Computed values

* Hf9Mo4Ni (P63/mmc, No. 194): r²SCAN zz component of the Ni electric-field-gradient tensor in its principal axis system 7.09 ×10²¹ V/m², Ni-site field-gradient asymmetry parameter 0.00, magnitude of CQ(Ni) 27.8 MHz, Ni NQR frequency ν_NQR (highest line) 13.9 MHz
* Sr2Te2S5 (P-1): r²SCAN+rVV10 zz component of the Sr electric-field-gradient tensor in its principal axis system -2.14 ×10²¹ V/m², Sr-site field-gradient asymmetry parameter 0.74, magnitude of CQ(Sr) 15.8 MHz, Sr NQR frequency ν_NQR (highest line) 2.52 MHz, zz component of the Te electric-field-gradient tensor in its principal axis system -63.5 ×10²¹ V/m², Te-site field-gradient asymmetry parameter 0.45
* KZnScCl6 (P-31c): r²SCAN+rVV10 zz component of the K electric-field-gradient tensor in its principal axis system -0.88 ×10²¹ V/m², K-site field-gradient asymmetry parameter 0.00, magnitude of CQ(K) 1.28 MHz, K NQR frequency ν_NQR (highest line) 0.639 MHz, zz component of the Zn electric-field-gradient tensor in its principal axis system -0.23 ×10²¹ V/m², Zn-site field-gradient asymmetry parameter 0.00
* CaYAu2In4 (Amm2, No. 38): r²SCAN zz component of the Ca electric-field-gradient tensor in its principal axis system 1.81 ×10²¹ V/m², Ca-site field-gradient asymmetry parameter 0.61, magnitude of CQ(Ca) 1.78 MHz, Ca NQR frequency ν_NQR (highest line) 0.367 MHz, zz component of the Y electric-field-gradient tensor in its principal axis system 4.94 ×10²¹ V/m², Y-site field-gradient asymmetry parameter 0.77
* Hf2Fe2Co5 (Fmmm, No. 69): r²SCAN zz component of the Hf electric-field-gradient tensor in its principal axis system 10.3 ×10²¹ V/m², Hf-site field-gradient asymmetry parameter 0.03, magnitude of CQ(Hf) 839 MHz, Hf NQR frequency ν_NQR (highest line) 180 MHz, zz component of the Fe electric-field-gradient tensor in its principal axis system -4.56 ×10²¹ V/m², Fe-site field-gradient asymmetry parameter 0.93
* Ti2Cr3Fe (R-3m, No. 166): r²SCAN zz component of the Ti electric-field-gradient tensor in its principal axis system -0.82 ×10²¹ V/m², Ti-site field-gradient asymmetry parameter 0.38, magnitude of CQ(Ti) 4.87 MHz, Ti NQR frequency ν_NQR (highest line) 1.03 MHz, zz component of the Cr electric-field-gradient tensor in its principal axis system -2.49 ×10²¹ V/m², Cr-site field-gradient asymmetry parameter 0.14
* Ba2PtBi5 (I4mm): r²SCAN+rVV10 zz component of the Ba electric-field-gradient tensor in its principal axis system 3.97 ×10²¹ V/m², Ba-site field-gradient asymmetry parameter 0.39, magnitude of CQ(Ba) 22.7 MHz, Ba NQR frequency ν_NQR (highest line) 11.6 MHz
* Ag2PbOsCl8 (P2/m): r²SCAN+rVV10 zz component of the Ag electric-field-gradient tensor in its principal axis system 4.50 ×10²¹ V/m², Ag-site field-gradient asymmetry parameter 0.69, zz component of the Pb electric-field-gradient tensor in its principal axis system 24.9 ×10²¹ V/m², Pb-site field-gradient asymmetry parameter 0.03
* Zr3Rh4P4 (Immm): r²SCAN zz component of the Rh electric-field-gradient tensor in its principal axis system 3.07 ×10²¹ V/m², Rh-site field-gradient asymmetry parameter 0.13
* MoTeS (R3m, No. 160): r²SCAN+rVV10 zz component of the Mo electric-field-gradient tensor in its principal axis system -5.88 ×10²¹ V/m², Mo-site field-gradient asymmetry parameter 0.00, magnitude of CQ(Mo) 3.13 MHz, Mo NQR frequency ν_NQR (highest line) 0.938 MHz, zz component of the Te electric-field-gradient tensor in its principal axis system -22.0 ×10²¹ V/m², Te-site field-gradient asymmetry parameter 0.00
* RhPtZnGa (Pmmm, No. 47): r²SCAN zz component of the Ga electric-field-gradient tensor in its principal axis system 2.06 ×10²¹ V/m², Ga-site field-gradient asymmetry parameter 0.18, magnitude of CQ(Ga) 8.50 MHz, Ga NQR frequency ν_NQR (highest line) 4.27 MHz
* K2AgGeBr6 (P21/c, No. 14): r²SCAN+rVV10 zz component of the Ge electric-field-gradient tensor in its principal axis system 0.49 ×10²¹ V/m², Ge-site field-gradient asymmetry parameter 0.65, magnitude of CQ(Ge) 2.32 MHz, Ge NQR frequency ν_NQR (highest line) 0.373 MHz
* CrRh2Zn (P4/mmm): r²SCAN zz component of the Zn electric-field-gradient tensor in its principal axis system -0.42 ×10²¹ V/m², Zn-site field-gradient asymmetry parameter 0.62, magnitude of CQ(Zn) 1.25 MHz, Zn NQR frequency ν_NQR (highest line) 0.351 MHz
* AgBiMgCl6 (P-31c, No. 163): r²SCAN+rVV10 zz component of the Ag electric-field-gradient tensor in its principal axis system -0.037 ×10²¹ V/m², Ag-site field-gradient asymmetry parameter 0.00, zz component of the Bi electric-field-gradient tensor in its principal axis system 5.55 ×10²¹ V/m², Bi-site field-gradient asymmetry parameter 0.00, magnitude of CQ(Bi) 56.7 MHz, Bi NQR frequency ν_NQR (highest line) 9.44 MHz
* Rb3NaNp2Te6 (C2/m, No. 12): r²SCAN+rVV10 zz component of the Na electric-field-gradient tensor in its principal axis system 0.179 ×10²¹ V/m², Na-site field-gradient asymmetry parameter 0.47, magnitude of CQ(Na) 0.451 MHz, Na NQR frequency ν_NQR (highest line) 0.234 MHz
* V2CrRh5 (Pbam, No. 55): r²SCAN zz component of the V electric-field-gradient tensor in its principal axis system -0.77 ×10²¹ V/m², V-site field-gradient asymmetry parameter 0.09, magnitude of CQ(V) 0.973 MHz, V NQR frequency ν_NQR (highest line) 0.208 MHz, zz component of the Cr electric-field-gradient tensor in its principal axis system 1.75 ×10²¹ V/m², Cr-site field-gradient asymmetry parameter 0.74
* Cu4Zn3Ga2 (R-3m, No. 166): r²SCAN zz component of the Ga electric-field-gradient tensor in its principal axis system -5.74 ×10²¹ V/m², Ga-site field-gradient asymmetry parameter 0.00, magnitude of CQ(Ga) 23.7 MHz, Ga NQR frequency ν_NQR (highest line) 11.9 MHz
* Y2NbRh5Ga2 (P4/mbm, No. 127): r²SCAN zz component of the Y electric-field-gradient tensor in its principal axis system -3.91 ×10²¹ V/m², Y-site field-gradient asymmetry parameter 0.69, zz component of the Nb electric-field-gradient tensor in its principal axis system -2.30 ×10²¹ V/m², Nb-site field-gradient asymmetry parameter 0.00, magnitude of CQ(Nb) 17.8 MHz, Nb NQR frequency ν_NQR (highest line) 2.96 MHz
* CaHfIrO6 (P-31c, No. 163): r²SCAN zz component of the O electric-field-gradient tensor in its principal axis system 7.55 ×10²¹ V/m², O-site field-gradient asymmetry parameter 0.15, magnitude of CQ(O) 4.67 MHz, O NQR frequency ν_NQR (highest line) 1.40 MHz
* La4ZrP5 (I4, No. 79): r²SCAN+rVV10 zz component of the La electric-field-gradient tensor in its principal axis system 4.38 ×10²¹ V/m², La-site field-gradient asymmetry parameter 0.23, magnitude of CQ(La) 21.8 MHz, La NQR frequency ν_NQR (highest line) 4.65 MHz, zz component of the Zr electric-field-gradient tensor in its principal axis system 8.26 ×10²¹ V/m², Zr-site field-gradient asymmetry parameter 0.00
* NbWB3 (Cmcm): r²SCAN zz component of the Nb electric-field-gradient tensor in its principal axis system 3.85 ×10²¹ V/m², Nb-site field-gradient asymmetry parameter 0.25, magnitude of CQ(Nb) 29.8 MHz, Nb NQR frequency ν_NQR (highest line) 4.94 MHz, zz component of the W electric-field-gradient tensor in its principal axis system 9.74 ×10²¹ V/m², W-site field-gradient asymmetry parameter 1
* Cr4N (I41md, No. 109): r²SCAN zz component of the N electric-field-gradient tensor in its principal axis system -1.12 ×10²¹ V/m², N-site field-gradient asymmetry parameter 0.16, magnitude of CQ(N) 0.551 MHz, N NQR frequency ν_NQR (highest line) 0.436 MHz
* Zr4Ir2N (Fd-3m, No. 227): r²SCAN zz component of the N electric-field-gradient tensor in its principal axis system 0.60 ×10²¹ V/m², N-site field-gradient asymmetry parameter 0.00, magnitude of CQ(N) 0.296 MHz, N NQR frequency ν_NQR (highest line) 0.222 MHz
* Ca2SnO4 (Imma, No. 74): r²SCAN zz component of the Sn electric-field-gradient tensor in its principal axis system -12.7 ×10²¹ V/m², Sn-site field-gradient asymmetry parameter 0.62
* Ba4SnS5 (I4): r²SCAN+rVV10 zz component of the Ba electric-field-gradient tensor in its principal axis system -3.01 ×10²¹ V/m², Ba-site field-gradient asymmetry parameter 0.81, magnitude of CQ(Ba) 17.2 MHz, Ba NQR frequency ν_NQR (highest line) 9.49 MHz, zz component of the Sn electric-field-gradient tensor in its principal axis system -21.0 ×10²¹ V/m², Sn-site field-gradient asymmetry parameter 0.00
* Ba4In3Si (Pmm2, No. 25): r²SCAN zz component of the Si electric-field-gradient tensor in its principal axis system 3.04 ×10²¹ V/m², Si-site field-gradient asymmetry parameter 0.95
* CdSeO4·H2O (P21/c, No. 14): r²SCAN zz component of the Cd electric-field-gradient tensor in its principal axis system 6.47 ×10²¹ V/m², Cd-site field-gradient asymmetry parameter 0.74, zz component of the Se electric-field-gradient tensor in its principal axis system -2.06 ×10²¹ V/m², Se-site field-gradient asymmetry parameter 0.77
* ordered Mg0.625Zn0.375 (P63/mcm, No. 193): r²SCAN zz component of the Zn electric-field-gradient tensor in its principal axis system 2.06 ×10²¹ V/m², Zn-site field-gradient asymmetry parameter 0.09, magnitude of CQ(Zn) 6.08 MHz, Zn NQR frequency ν_NQR (highest line) 1.82 MHz
* CsCuCrTe2Se (P21/m, No. 11): r²SCAN+rVV10 zz component of the Se electric-field-gradient tensor in its principal axis system -5.33 ×10²¹ V/m², Se-site field-gradient asymmetry parameter 0.05
* LaFeRhGe2 (I-4m2, No. 119): r²SCAN zz component of the La electric-field-gradient tensor in its principal axis system -5.78 ×10²¹ V/m², La-site field-gradient asymmetry parameter 0.06, magnitude of CQ(La) 28.8 MHz, La NQR frequency ν_NQR (highest line) 6.17 MHz, zz component of the Fe electric-field-gradient tensor in its principal axis system 1.25 ×10²¹ V/m², Fe-site field-gradient asymmetry parameter 0.51
* Ti2FeCoSb2 (P-4m2, No. 115): r²SCAN zz component of the Co electric-field-gradient tensor in its principal axis system -0.95 ×10²¹ V/m², Co-site field-gradient asymmetry parameter 0.00, magnitude of CQ(Co) 9.67 MHz, Co NQR frequency ν_NQR (highest line) 2.07 MHz, zz component of the Sb electric-field-gradient tensor in its principal axis system -2.69 ×10²¹ V/m², Sb-site field-gradient asymmetry parameter 0.51
* Sr3MgP (Pm-3m, No. 221): r²SCAN+rVV10 zz component of the Sr electric-field-gradient tensor in its principal axis system -15.5 ×10²¹ V/m², Sr-site field-gradient asymmetry parameter 0.00, magnitude of CQ(Sr) 114 MHz, Sr NQR frequency ν_NQR (highest line) 19.0 MHz, zz component of the Mg electric-field-gradient tensor in its principal axis system 0.00 ×10²¹ V/m², zz component of the P electric-field-gradient tensor in its principal axis system 0.00 ×10²¹ V/m²